Simulation summary

When Ba2Au4Ge3Bi (space group P-4m2) is calculated with r2SCAN, the unscreened Drude ħω_p is 4.25 eV, the smallest principal value of unscreened ħω_p is 3.15 eV, the lowest plasmon energy ħω_pl is 11.46 eV, the plasmonic figure of merit −ε′/ε″ at 633 nm is 0.12, the fraction of incident sunlight absorbed by an opaque specimen is 41 % and the visible light transmission (VLT) through a 10 nm film is 33 %. We ran r2SCAN on HfFe4Zn (space group F-43m) and found that its unscreened Drude ħω_p is 3.68 eV, its lowest plasmon energy ħω_pl is 16.18 eV, its plasmonic figure of merit −ε′/ε″ at 633 nm is 0.06, its fraction of incident sunlight absorbed by an opaque specimen is 38 %, its visible light transmission (VLT) through a 10 nm film is 22 % and its mean imaginary dielectric constant ε₂ due to interband transitions at wavelengths of 800 to 2500 nm is 58. We ran r2SCAN on La2Pt3 (space group Immm) and found that its unscreened Drude ħω_p is 4.39 eV, its smallest principal value of unscreened ħω_p is 3.65 eV, its lowest plasmon energy ħω_pl is 11.24 eV, its fraction of incident sunlight absorbed by an opaque specimen is 48 %, its visible light transmission (VLT) through a 10 nm film is 32 % and its hyperbolic window width is 0.00 eV. When Rh6PdPt (space group C2/m) is calculated with r2SCAN, the unscreened Drude ħω_p is 6.73 eV, the smallest principal value of unscreened ħω_p is 6.41 eV, the lowest plasmon energy ħω_pl is 8.65 eV, the plasmonic figure of merit −ε′/ε″ at 633 nm is 1.2, the fraction of incident sunlight absorbed by an opaque specimen is 16 % and the visible light transmission (VLT) through a 10 nm film is 11 %. We ran r2SCAN on Pd3CdH (space group Pm-3m) and found that its unscreened Drude ħω_p is 5.38 eV, its plasmonic figure of merit −ε′/ε″ at 633 nm is 0.05, its fraction of incident sunlight absorbed by an opaque specimen is 42 %, its visible light transmission (VLT) through a 10 nm film is 24 % and its mean imaginary dielectric constant ε₂ due to interband transitions at wavelengths of 800 to 2500 nm is 19. When A-site-ordered perovskite DyCu3Mn4O12 is calculated with r2SCAN+U, the unscreened Drude ħω_p is 2.06 eV, the fraction of incident sunlight absorbed by an opaque specimen is 75 %, the visible light transmission (VLT) through a 10 nm film is 67 % and the mean imaginary dielectric constant ε₂ due to interband transitions at wavelengths of 800 to 2500 nm is 1.9. We ran r2SCAN on Pd6AuAs (space group C2/m) and found that its unscreened Drude ħω_p is 4.63 eV, its smallest principal value of unscreened ħω_p is 4.29 eV, its plasmonic figure of merit −ε′/ε″ at 633 nm is 0.48, its fraction of incident sunlight absorbed by an opaque specimen is 34 %, its visible light transmission (VLT) through a 10 nm film is 27 % and its hyperbolic window width is 0.00 eV. We ran r2SCAN on LaNi4Cu (space group Cmmm) and found that its unscreened Drude ħω_p is 3.74 eV, its smallest principal value of unscreened ħω_p is 3.08 eV, its lowest plasmon energy ħω_pl is 23.14 eV, its plasmonic figure of merit −ε′/ε″ at 633 nm is 0.21, its fraction of incident sunlight absorbed by an opaque specimen is 38 % and its visible light transmission (VLT) through a 10 nm film is 20 %. We ran r2SCAN on BaCu5Ga7 (space group Imm2) and found that its unscreened Drude ħω_p is 5.04 eV, its smallest principal value of unscreened ħω_p is 4.89 eV, its lowest plasmon energy ħω_pl is 13.14 eV, its plasmonic figure of merit −ε′/ε″ at 633 nm is 0.47, its fraction of incident sunlight absorbed by an opaque specimen is 30 % and its visible light transmission (VLT) through a 10 nm film is 15 %. We ran r2SCAN on Ca3CuGa3 (space group C2/m) and found that its unscreened Drude ħω_p is 3.10 eV, its smallest principal value of unscreened ħω_p is 2.27 eV, its lowest plasmon energy ħω_pl is 12.35 eV, its plasmonic figure of merit −ε′/ε″ at 633 nm is 0.46, its fraction of incident sunlight absorbed by an opaque specimen is 40 % and its visible light transmission (VLT) through a 10 nm film is 32 %. When Y4AsSe3 (space group I4/mmm) is calculated with r2SCAN, the unscreened Drude ħω_p is 5.10 eV, the smallest principal value of unscreened ħω_p is 3.74 eV, the lowest plasmon energy ħω_pl is 2.16 eV, the width of the transparency window above the plasmon is 0.00 eV, the plasmonic figure of merit −ε′/ε″ at 633 nm is 1.3 and the fraction of incident sunlight absorbed by an opaque specimen is 40 %. When PdTi3S6 (space group P-31c) is calculated with r2SCAN, the unscreened Drude ħω_p is 1.81 eV, the smallest principal value of unscreened ħω_p is 1.62 eV, the lowest plasmon energy ħω_pl is 20.76 eV, the fraction of incident sunlight absorbed by an opaque specimen is 58 %, the visible light transmission (VLT) through a 10 nm film is 39 % and the hyperbolic window width is 0.00 eV.